DFT results

Zr10VBi5 [I422]; r2SCAN meta-GGA; 6p orbital population per Bi atom (occupied states) 3.6; occupied Bi 6p band center relative to the Fermi level -3.62 eV